DFT results

Zr3RuW2Si3 (Amm2) / DFT (PBE) / conventional cell volume 298.1 Å³ / number of atoms in the cell 18
monoclinic Co2BiYSe5 (Pm, no. 6) / r²SCAN+rVV10 / conventional cell volume 434.7 Å³ / number of atoms in the cell 18
InB3P4 (Cm) / r2SCAN meta-GGA / conventional cell volume 298.5 Å³ / number of atoms in the cell 16
α-Ge / Tersoff (force field) / conventional cell volume (8 atoms) 181.0 Å³ / volume per atom 22.63 Å³
rhombohedral ZnPbSe2 (R3m, no. 160) / PBE+D3(BJ) / conventional cell volume (hexagonal axes, 12 atoms) 337.4 Å³
monoclinic Bi4Zn4CaSr (C2/m, no. 12) / DFT (PBEsol) / conventional cell volume 551.8 Å³ / number of atoms in the cell 20
HgZnSeS (Cc) / r2SCAN meta-GGA / conventional cell volume 385.8 Å³ / number of formula units Z 4
cubic InPdMgLi (F-43m, no. 216) / r2SCAN meta-GGA / conventional cell volume (Z = 4) 275.4 Å³
tetragonal InScLa2O (P4/mmm, no. 123) / r²SCAN+rVV10 / conventional cell volume (Z = 1) 117.3 Å³
B2 TiNi (Pm-3m, no. 221) / r2SCAN meta-GGA / conventional cell volume 26.74 Å³ / number of formula units Z 1
monoclinic Ga2Si2O7 (C2/m, no. 12) / r2SCAN meta-GGA / conventional cell volume (22 atoms) 228.6 Å³ / volume per atom 10.39 Å³
cubic SnNb3 / r2SCAN meta-GGA / conventional cell volume (Z = 2) 149.3 Å³
FeTa3N6 (Pna21) / r2SCAN meta-GGA / conventional cell volume (40 atoms) 467.6 Å³
monoclinic Bi4AuRh (P2_1/c, no. 14) / r²SCAN+rVV10 / conventional cell volume (Z = 2) 310.8 Å³ / volume per atom 25.90 Å³
BaCl2 (P-62m) / r²SCAN0 / conventional cell volume 263.3 Å³ / number of formula units Z 3
MnP (Pnma) / DFT (PBEsol) / conventional cell volume (Z = 4) 88.56 Å³
cubic VCu3S4 (P-43m, no. 215) / SevenNet-l3i5 (machine-learned potential) / conventional cell volume 142.2 Å³ / number of formula units Z 1
hexagonal TlRbTe2 (P6_3/mmc, no. 194) / WC / conventional cell volume (8 atoms) 294.0 Å³ / volume per atom 36.75 Å³
Hf2FeCoIr2Ga2 (P-4m2) / r2SCAN meta-GGA / conventional cell volume (8 atoms) 118.6 Å³ / volume per atom 14.83 Å³
tetragonal Ag4Ti3 (I4/mmm, no. 139) / r2SCAN meta-GGA / conventional cell volume (14 atoms) 236.5 Å³
tetragonal NiFe4Mn5 (P4/mmm, no. 123) / DFT (PBEsol) / conventional cell volume 108.7 Å³ / number of atoms in the cell 10
orthorhombic V2ZrHfO8 (C222, no. 21) / PET-OMat-S (machine-learned potential) / conventional cell volume 310.0 Å³ / number of formula units Z 2
monoclinic B3AlSb4 (Pm, no. 6) / r²SCAN+D3(BJ) / conventional cell volume 164.1 Å³ / number of atoms in the cell 8
orthorhombic Zn5PdSc6 (Cmmm, no. 65) / r2SCAN meta-GGA / conventional cell volume 440.4 Å³ / number of formula units Z 2
cubic WO3 (Pm-3m, no. 221) / DFT (PBEsol) / conventional cell volume (Z = 1) 55.23 Å³
monoclinic Cd2CuK3F9 (C2/m, no. 12) / r2SCAN meta-GGA / conventional cell volume (30 atoms) 459.9 Å³
tetragonal SiGeS4 (I-4, no. 82) / DFT (PBEsol) / conventional cell volume 270.3 Å³ / number of formula units Z 2 / volume per atom 22.53 Å³
orthorhombic Ni9CoTh2 (Immm, no. 71) / r2SCAN meta-GGA / conventional cell volume 330.5 Å³ / number of atoms in the cell 24 / volume per atom 13.77 Å³
monoclinic Bi3SbS6 (P2_1/m, no. 11) / r²SCAN+rVV10 / conventional cell volume 519.0 Å³ / number of atoms in the cell 20
cubic Al2Zr (Fd-3m, no. 227) / r2SCAN meta-GGA / conventional cell volume 421.7 Å³ / number of atoms in the cell 24
rhombohedral Mg4CdS3Se2 (R3m, no. 160) / PET-MAD-S 1.6 (machine-learned potential) / conventional cell volume (hexagonal axes) 739.8 Å³ / number of formula units Z 3
monoclinic GaAl3TeSe3 (Cm, no. 8) / PBE+D3(BJ) / conventional cell volume (16 atoms) 415.5 Å³